Simulation summary

Task: estimate the r2SCAN+rVV10 result for tetragonal BaAu<sub>2</sub>BiSb (P4/nmm, tetragonal).
Answer: imaginary part of the dielectric constant due to interband transitions at 3 eV 14 and imaginary part of the dielectric constant due to interband transitions at 5 eV 7.5

Q: What does DFT (r2SCAN) give for orthorhombic VWMo<sub>4</sub> (Cmmm, orthorhombic) (remark: metallic, and in good metals electrons carry most of the heat)?
A: The B/G is 2.20, the longitudinal elastic wave velocity (v<sub>l</sub>) is 6.22 km s⁻¹, the transverse sound velocity is 3.31 km s⁻¹, the Debye sound velocity v<sub>D</sub> is 3.70 km s⁻¹, the T<sub>Debye</sub> is 444 K and the minimum lattice thermal conductivity κ<sub>min</sub> is 1.2 W m-1 K-1.

Q: What does r2SCAN + SOC give for holes in La5GaTe8 (I-4) (remark: The undoped crystal's own electrons and holes change the coefficient by 10 μV/K or more up to 10¹⁸ per cm³ at 900 K, and the second set's often at heavier doping and lower temperature too. Those values hang on the gap, and on giving electrons and holes the same relaxation time. r2SCAN usually makes a gap too narrow. HSE06 gives these bands a gap of 1.38 eV)?
A: The Seebeck coefficient S at T = 600 K and doping concentration 1e+18 cm⁻³ is 646 μV/K, the Seebeck coefficient S at T = 600 K and doping concentration 1e+19 cm⁻³ is 448 μV/K, the Seebeck coefficient S at T = 600 K and doping concentration 1e+20 cm⁻³ is 252 μV/K and the Seebeck coefficient S at T = 600 K and doping concentration 1e+21 cm⁻³ is 70 μV/K.

Task: estimate the DFT (r2SCAN) result for BaPtGe (P213).
Answer: single-crystal elastic constant C11 98.9 GPa, single-crystal elastic constant C12 60.2 GPa and single-crystal elastic constant C44 29.2 GPa

Task: estimate the r2SCAN+rVV10 result for cubic InGa<sub>7</sub>Sb<sub>8</sub> (F-43m, cubic) (remark: without LO-TO splitting).
Answer: maximum zone-center phonon frequency (no LO-TO splitting) 221 1/cm

Task: estimate the DFT-PBEsol result for tetragonal Cd<sub>2</sub>SnSiAs<sub>4</sub> (I-42m, tetragonal) (+3.6% uniaxial strain along [100], other dimensions held).
Answer: average DOS within approximately ±0.2 eV of the Fermi level 0.125 states/eV per atom, E<sub>strain</sub> 7.977 meV/atom and uniaxial stress (tension positive) 2.700 GPa

Q: What does r2SCAN+rVV10 give for CuZn(110) on Si3N4(0001) (β-silicon nitride structure) (remark: this method failed its lab check)?
A: The ideal work of separation (W<sub>sep</sub>) is 1.65 J/m², the adhesion energy W<sub>ad</sub> (capped at twice the metal's surface energy) is 1.65 J/m² and the equilibrium contact angle is 89 deg.

Task: estimate the hybrid DFT (HSE06) result for tetragonal LaPtIn<sub>3</sub> (I4mm, tetragonal) (-2% biaxial strain in the (001) plane).
Answer: average DOS within approximately ±0.2 eV of the Fermi level 0.410 states/eV per atom, E<sub>strain</sub> 2.126 meV/atom and half-trace of the in-plane stress tensor (compression negative) -0.383 GPa